Calculated properties

According to r²SCAN+rVV10 with HSE06 band edges, a H-site vacancy ($\mathrm{V_{H}}$) in monoclinic C$_{10}$H$_{18}$N$_{2}$O$_{8}$Zn [P2$_{1}$/c] (site multiplicity 4, Wyckoff letter e, coordinates 0.16 0.24 0.94) has a zero-phonon line energy E$_{ZPL}$ for capture of a hole by the defect with charge -1 of 3.14 eV, a Franck–Condon shift for hole capture at charge -1 of 1.23 eV, an average phonon energy ⟨ħω⟩ for hole trapping at a defect of charge -1 of 114 meV, a classical energy barrier for hole capture by multiphonon emission at charge -1 of 0.75 eV, a peak emission energy E$_{em}$ for hole capture at charge -1 (if radiative) of 1.91 eV and an emission linewidth at 300 K for hole capture by the -1 charge state of 0.89 eV.
At the r²SCAN+rVV10 shifted to the HSE06 gap level, trigonal CsSrYBr$_{6}$ [P-31c] shows a static refractive index n(0) of 1.69, an ε$_{∞}$ of 2.84, a refractive index at 589 nm of 1.71, an optical anisotropy Δn in the long-wavelength limit of 0.006, a birefringence at 589 nm of 0.006 and a constringence of 33.
According to HSEsol+SOC, orthorhombic TaNbRu$_{3}$ [Cmcm] has a calculated E$_{g}$ of 0.00 eV.
According to r2SCAN, the (111) surface plane of monoclinic Fe$_{6}$GeB$_{2}$ [C2/m] has a surface energy of 2.16 J m⁻².
At the r2SCAN level, a (11-20) film of V$_{2}$IrC (thickness t ≈ 7 Å (ordered-cell indices), Cu substitution at the outermost Ir sites) shows a work function φ of 3.89 eV.
At the r²SCAN with spin–orbit coupling level, alpha-tungsten(VI) chloride shows a spin-splitting energy ΔE (VB) of 0.00 meV, an α (VB spin splitting) of 0.00 eV Å, a conduction-band spin splitting of 0.00 meV and a spin-splitting parameter α of the conduction band of 0.00 eV Å.
At the HSE06 with spin–orbit coupling level, Hg0.3125Zn0.6875Se0.375Te0.625/Zn0.375Mg0.625Te on CdS0.5Te0.5(001) shows a conduction band lineup (Zn$_{0.375}$Mg$_{0.625}$Te measured from Hg$_{0.3125}$Zn$_{0.6875}$Se$_{0.375}$Te$_{0.625}$) of 1.21 eV, a valence band lineup (Hg$_{0.3125}$Zn$_{0.6875}$Se$_{0.375}$Te$_{0.625}$ measured from Zn$_{0.375}$Mg$_{0.625}$Te) of 0.407 eV, a calculated bandgap of Hg$_{0.3125}$Zn$_{0.6875}$Se$_{0.375}$Te$_{0.625}$ of 0.896 eV and a calculated bandgap of Zn$_{0.375}$Mg$_{0.625}$Te of 2.52 eV.
According to r2SCAN, In7AlAs8 [R3m] has a lowest optical phonon frequency at Γ (imaginary shown as negative) of 23.77 1/cm, an average lattice thermal conductivity at 300 K of 17.10 W/(m K), a phonon thermal conductivity perpendicular to the c-axis at 300 K of 18.48 W/(m K), a c-axis lattice thermal conductivity at 300 K of 14.36 W/(m K) and an orientation-averaged phonon thermal conductivity at 300 K for isotopically pure material of 17.13 W/(m K).
At the r2SCAN level, Ba2Zn4SnGe3 [P-4m2] shows a bulk modulus of 58 GPa.
According to r2SCAN, La3Cu8Ga3 [C2/m] has an E$_{form}$ of -0.31 eV/atom.
At the r2SCAN level, Yb5Pt2 [C2/c] shows a 46 component of the elastic stiffness tensor in Voigt notation of 0.3 GPa.
According to HSE06, the (001) surface plane of monoclinic CuNbO$_{3}$ [P2$_{1}$/c] (terminated by half a plane of Cu$_{2}$O$_{2}$ over 2 O, Nb, Nb, 2 O and Cu$_{2}$O$_{2}$, from the bulk band edges) has a surface electron affinity (EA) of 4.37 eV.
At the SevenNet-l3i5 (machine-learned potential) level, GaIn3As4 [P-3m1] shows a cell volume per atom of 23.3 Å³ per atom.
According to r2SCAN, Yb2In [Pnma] has a CIE L* of 80, a color coordinate a* of 0.00, a CIE 1976 b* coordinate of 1 and a CIELAB chroma C* of 1.
According to r²SCAN with HSE06 band edges, K vacancy in K2Ca6Si4O15 [P2/c] (remark: further charges may be stable) has a zero-phonon line energy E$_{ZPL}$ for capture of an electron by the defect with charge 0 of 5.15 eV, a Franck–Condon shift for electron capture at charge 0 of 1.38 eV, a ⟨ħω⟩ (e⁻ capture, initial q = 0) of 67 meV, a lower-bound Huang-Rhys factor for capture of an electron by the defect with charge 0 of 20.5, a classical barrier height E$_{b}$ for radiationless electron capture at defect charge 0 of 2.56 eV and a peak emission energy E$_{em}$ for electron capture at charge 0 (if radiative) of 3.76 eV.
At the r2SCAN level, tetragonal CaZn$_{4}$ [I4/mmm] shows a bare conduction-electron plasma energy E$_{p}$ of 7.38 eV, a lowest of the three principal unscreened plasma energies of 7.02 eV, a lowest volume plasmon energy E$_{p}$ of 11.19 eV, a −ε$_{1}$/ε$_{2}$ at 633 nm of 1.4, a solar absorptance of an opaque sample of 22 % and a T$_{vis}$ of a 10 nm film of 35 %.